DFT results

Q: What does linear response in PBEsol give for LuZrTcZn (space group P4mm)?
A: The λ is 0.44.

Task: estimate the linear response in PBEsol result for cubic ZrW₃Tc₄ (space group Im3̄m).
Answer: λ 0.72

Q: What does linear response in PBEsol give for tetragonal Nb₃Be₂ (space group P4/mbm)?
A: The λ is 0.71.

Task: estimate the linear response in PBEsol result for rhombohedral LaY (space group R3̄m).
Answer: λ 0.73

Q: What does linear response in PBEsol give for tetragonal Na₂SrZn (space group P4mm)?
A: The λ is 0.24.

Q: What does linear response in PBEsol give for cubic LiZr₃P₄ (space group Pm3̄m)?
A: The λ is 0.42.

Q: What does linear response in PBEsol give for LaTcRuSi2 (space group I-4m2)?
A: The λ is 0.44.

Task: estimate the linear response in PBEsol result for Ag3GeTe4 (space group I-42m).
Answer: λ 0.35